formula & space group & theory & result \\
\hline
HfFe4Cu & F-43m & r²SCAN & interband ε2 (0.5 eV) 64; interband ε2 (0.75 eV) 85; interband ε2 (1 eV) 50; interband ε2 (1.25 eV) 39; interband ε2 (1.5 eV) 34; interband ε2 (2 eV) 21 \\
tetragonal Ba$_5$PbI$_4$ (barium lead iodide) & I4/m & r2SCAN+rVV10 & interband ε2 (3 eV) 3.2; interband ε2 (5 eV) 2.1 \\
cubic Ba-Rh-Zn compound Ba$_3$Rh$_4$Zn$_4$ & I-43m & r²SCAN & interband ε2 (0.5 eV) 20; interband ε2 (0.75 eV) 26; interband ε2 (1 eV) 43; interband ε2 (1.25 eV) 50; interband ε2 (1.5 eV) 37; interband ε2 (2 eV) 17 \\
Sr2Pd4Ga3 & Cmce & r²SCAN & interband ε2 (0.5 eV) 95; interband ε2 (0.75 eV) 59; interband ε2 (1 eV) 38; interband ε2 (1.25 eV) 25; interband ε2 (1.5 eV) 21; interband ε2 (2 eV) 13 \\
cubic Sc-Co-Pt-In compound ScCoPtIn & F-43m & r²SCAN & interband ε2 (0.5 eV) 35; interband ε2 (0.75 eV) 9.4; interband ε2 (1 eV) 12; interband ε2 (1.25 eV) 34; interband ε2 (1.5 eV) 26; interband ε2 (2 eV) 15 \\
rhombohedral La-Cu-Ag compound LaCu$_2$Ag & R-3m & r²SCAN & interband ε2 (3 eV) 9.1; interband ε2 (5 eV) 5.8 \\
ZrCuIn & P-62m & r²SCAN & interband ε2 (0.5 eV) 56; interband ε2 (0.75 eV) 40; interband ε2 (1 eV) 37; interband ε2 (1.25 eV) 37; interband ε2 (1.5 eV) 26; interband ε2 (2 eV) 21 \\
rhombohedral Y-Pd-Cu-Zn compound YPd$_4$CuZn$_2$ & R-3m & r²SCAN & interband ε2 (0.5 eV) 76; interband ε2 (0.75 eV) 40; interband ε2 (1 eV) 28; interband ε2 (1.25 eV) 24; interband ε2 (1.5 eV) 19; interband ε2 (2 eV) 14 \\
tetragonal Ta-Zn compound Ta$_3$Zn & P4/mmm & r²SCAN & interband ε2 (3 eV) 17; interband ε2 (5 eV) 10 \\
tetragonal La-Pd-Au-Zn compound La$_2$Pd$_3$AuZn$_4$ & P-4m2 & r²SCAN & interband ε2 (3 eV) 8.1; interband ε2 (5 eV) 4.6 \\
orthorhombic Rh-In compound Rh$_5$In$_3$ & Cmmm & r²SCAN & interband ε2 (0.5 eV) 107; interband ε2 (0.75 eV) 67; interband ε2 (1 eV) 43; interband ε2 (1.25 eV) 32; interband ε2 (1.5 eV) 28; interband ε2 (2 eV) 20 \\
tetragonal Mg-Nb-Pt compound Mg$_4$NbPt$_5$ & P4/mmm & r²SCAN & interband ε2 (3 eV) 12; interband ε2 (5 eV) 6.8 \\
orthorhombic Nb-W-Rh compound Nb$_4$W$_3$Rh & Pmmm & r²SCAN & interband ε2 (3 eV) 18; interband ε2 (5 eV) 20 \\
orthorhombic La-Pt compound LaPt & Cmcm & r²SCAN & interband ε2 (0.5 eV) 30; interband ε2 (0.75 eV) 18; interband ε2 (1 eV) 13; interband ε2 (1.25 eV) 9.4; interband ε2 (1.5 eV) 7.6; interband ε2 (2 eV) 12 \\
rhombohedral Hf-Co-Ir compound Hf$_2$Co$_3$Ir & R-3m & r²SCAN & interband ε2 (0.5 eV) 65; interband ε2 (0.75 eV) 52; interband ε2 (1 eV) 53; interband ε2 (1.25 eV) 36; interband ε2 (1.5 eV) 32; interband ε2 (2 eV) 30 \\
hexagonal Zr$_2$Ru$_{12}$P$_7$ (zirconium ruthenium phosphide) & P-6 & r²SCAN & interband ε2 (0.5 eV) 23; interband ε2 (0.75 eV) 37; interband ε2 (1 eV) 32; interband ε2 (1.25 eV) 29; interband ε2 (1.5 eV) 30; interband ε2 (2 eV) 28 \\